Y5PdAl4 [P4/mmm]
functional: r²SCAN
shear modulus: 35.7 GPa
tensile modulus: 91.6 GPa
Poisson's coefficient ν: 0.28
mass density: 4.76 g/cm^3
K: 70.8 GPa
A^U: 1.8

SrNi4O8 [R-3m]
functional: HSE06
DOS near E_F (about ±0.4 eV): 0.001 states/eV per atom
largest atomic spin magnetic moment: 1.729 μ_B

Ho2Rh3Ge5 [Ibam]
functional: r²SCAN
(ρλ)_max (worst transport axis): 34.0 ×10⁻¹⁶ Ω m²

FeRh2Ir2 [Immm]
functional: r²SCAN
relative change in magnetic moment per unit volumetric strain, (dM/M)/(dV/V): 1.11
K: 282 GPa

TiNb15Co16Ge12Si4 (02-21) surface [R3m], without spin polarization
functional: r²SCAN
surface energy σ: 2.65 J/m²

Y2Pd2Cu15 [R-3m]
functional: r²SCAN
mean Bader effective charge Q_B of Y: 1.80 e
mean Bader effective charge Q_B of Pd: -0.47 e
mean Bader effective charge Q_B of Cu: -0.18 e

Ca3Ga2N4 [C2/c]
functional: r²SCAN
rms displacement u_rms of Ca along [100] at T = 298 K: 0.078 Å
root mean square displacement (RMSD) of Ca along the crystallographic b axis at 298 K: 0.079 Å
root mean square atomic displacement (Ca, ∥ c, 298 K): 0.099 Å
rms displacement u_rms of Ga along [100] at T = 298 K: 0.068 Å
root mean square displacement (RMSD) of Ga along the crystallographic b axis at 298 K: 0.063 Å
root mean square atomic displacement (Ga, ∥ c, 298 K): 0.066 Å

Ca2LaCo4Ga2 [C2/m]
functional: r²SCAN
nearest-neighbour Co–Co distance: 2.41 Å
NN Co–Ga separation: 2.43 Å
NN La–Co separation: 2.73 Å
NN Ca–Ga separation: 3.02 Å

TiTaIrPt [I-4m2]
functional: r²SCAN
V_zz(Ti): 1.40 ×10²¹ V/m²
(V_xx − V_yy)/V_zz at the Ti site: 0.01
magnitude of C_Q(Ti): 8.36 MHz
highest Ti NQR frequency: 1.79 MHz

delafossite AgAlO2 [R-3m], 6 GPa
functional: r²SCAN
remark: doubtful: the k-mesh, or the interpolation on it, may be too coarse
direction-averaged CLTE at 300 K: 5.433 ppm/K
c-axis coefficient of thermal expansion (CTE) at 300 K: 2.088 ppm/K
Grüneisen coefficient at a temperature of 300 K: 1.169

BaAg2GeS4 (001) surface [I222], t_film = 4.0 Å
functional: HSE12
theoretical direct gap E_g,dir: 3.516 eV

ErH3 [Fm-3m]
functional: r²SCAN
free-carrier plasma energy without interband screening: 1.60 eV
lowest plasmon energy: 11.75 eV
absorptance averaged over the solar spectrum in the opaque limit: 62 %
luminous transmittance of a 10 nm thick film: 34 %
avg. Im ε_inter for λ from 800 to 2500 nm: 8.2

Y2MgCu [Cmcm]
functional: r²SCAN
free-carrier plasma energy without interband screening: 3.12 eV
minimum unscreened ħω_p over polarizations: 2.46 eV
lowest plasmon energy: 11.70 eV
−Re(ε)/Im(ε) at a wavelength of 633 nm: 0.18
absorptance averaged over the solar spectrum in the opaque limit: 42 %
luminous transmittance of a 10 nm thick film: 30 %

Rh5IrPt4 [P4/mmm]
functional: r²SCAN
Bader volume averaged over Rh sites: 13.4 Å³
Bader volume averaged over Ir sites: 14.7 Å³
Bader volume averaged over Pt sites: 15.6 Å³

a-HfO2 with a crystalline HfMoC2 overlayer, with 7 O/nm² at the interface
functional: r²SCAN
remark: a learned potential made the glass
Φ_m of the separated electrode: 5.228 eV

Bi2Te3 [C2/m], holes
functional: HSE06 + SOC
absolute Seebeck coefficient S(T = 600 K) at doping level N = 1e+18 cm⁻³: -40 uV/K
absolute Seebeck coefficient S(T = 600 K) at doping level N = 1e+19 cm⁻³: 82 uV/K
absolute Seebeck coefficient S(T = 600 K) at doping level N = 1e+20 cm⁻³: 194 uV/K
absolute Seebeck coefficient S(T = 600 K) at doping level N = 1e+21 cm⁻³: 71 uV/K

AcMg2Al2 [I4/mmm]
functional: PBEsol
bulk elastic modulus: 53 GPa

Sc5Bi [Cmmm]
functional: r²SCAN
V_zz(Bi): 12.6 ×10²¹ V/m²
(V_xx − V_yy)/V_zz at the Bi site: 0.13
magnitude of C_Q(Bi): 129 MHz
highest Bi NQR frequency: 21.5 MHz

ScPtCuAl [F-43m]
functional: r²SCAN
theoretical band gap: 0.00 eV

HfZr2S3Se3 [P3m1]
functional: rVV10
electron effective mass: 0.60 m_0

Mg3La4Co2 (110) surface [P2/m], t_film = 9.9 Å
functional: HSE03
work function φ: 2.81 eV

Nd2YMgO5Cl [P21/c]
functional: r²SCAN+rVV10
bulk elastic modulus: 100 GPa

Cu2CdSiS4 [I-42m]
functional: HSE06
ion-clamped dielectric constant: 6.06
refractive index n: 2.46
Δn: 0.015
sub-gap reflectivity R: 0.178
electronic polarizability volume: 22.9 Å³ per formula unit

Ti3Ta2C4 [C2/m]
functional: r²SCAN
average frequency weighted by the Ti partial VDOS: 300 cm⁻¹
average frequency weighted by the Ta partial VDOS: 158 cm⁻¹
average frequency weighted by the C partial VDOS: 611 cm⁻¹